crystal, symmetry, functional, result
PtLiCsSe3, "C2/m, #12", vdW-DF-cx, volume of the unit cell (Z = 4) 638.2 Å³; volume per atom 26.59 Å³
Pd3RuLa4, "Pmm2, #25", r²SCAN, volume of the unit cell (8 atoms) 199.7 Å³
B2 LuMg, "Pm-3m, #221", r²SCAN, volume of the unit cell (Z = 1) 51.32 Å³
GeZrO4, "Cmmm, #65", MACE-MPA-0+D3(BJ) (machine-learned potential), volume of the unit cell 136.3 Å³; number of atoms in the cell 12
LuSbO4, "P21/c, #14", r2SCAN+D3(BJ), volume of the unit cell (Z = 4) 288.5 Å³
AuSi2N3, Cmc21, PET-OMat-S+D3(BJ) (machine-learned potential), volume of the unit cell 267.0 Å³; number of atoms in the cell 24
Mn8Ba8O21, "Pm, #6", r2SCAN+U, volume of the unit cell (Z = 1) 526.9 Å³
SnCr2RbO8, "C2/m, #12", r2SCAN+U, volume of the unit cell (24 atoms) 395.3 Å³
AgKS, "Pnma, #62", r²SCAN, volume of the unit cell 380.4 Å³; number of formula units Z 4
NpNaF6, "Fm-3m, #225", r2SCAN+U, volume of the unit cell 656.0 Å³; number of atoms in the cell 32
ZnCaGe2O6, "R3, #146", r²SCAN, volume of the unit cell (hexagonal axes) 354.9 Å³; number of atoms in the cell 30
In2Ca3O6, "I4/mmm, #139", HSE06, volume of the unit cell 320.2 Å³; number of atoms in the cell 22
Ga2Zn6Ca3Sr, "R3m, #160", r2SCAN+SOC, volume of the unit cell (hexagonal axes) 732.0 Å³; number of formula units Z 3
Hg4Mg2SeS5, "P1, #1", r²SCAN, volume of the unit cell (12 atoms) 304.9 Å³
Pd2RhY2LaSi3, "Amm2, #38", PBEsol, volume of the unit cell 335.4 Å³; number of formula units Z 2
ZnPt3, "P4/mmm, #123", HSE06, volume of the unit cell 58.83 Å³; number of atoms in the cell 4
SnS, "P21/m, #11", r2SCAN+rVV10, volume of the unit cell 95.74 Å³; number of formula units Z 2; volume per atom 23.93 Å³
ZnIr2Ba2, "R-3m, #166", PBEsol, volume of the unit cell (hexagonal axes) 490.0 Å³; number of formula units Z 3; volume per atom 32.66 Å³
ZrIrGa, Pnma, r²SCAN, volume of the unit cell (12 atoms) 206.9 Å³
CuCaSb2, "P4/nmm, #129", r²SCAN, volume of the unit cell (8 atoms) 192.1 Å³; volume per atom 24.01 Å³
CsTaF6, R-3, r²SCAN, volume of the unit cell (hexagonal axes) 435.4 Å³; number of atoms in the cell 24
Al2Th, "Fd-3m, #227", r²SCAN, volume of the unit cell 519.1 Å³; number of formula units Z 8
ZrSrO3, "R3m, #160", PBE, "volume of the unit cell (hexagonal axes, Z = 3) 219.0 Å³"
InPt2Ac2, "C2/c, #15", r²SCAN, volume of the unit cell (Z = 4) 526.8 Å³; volume per atom 26.34 Å³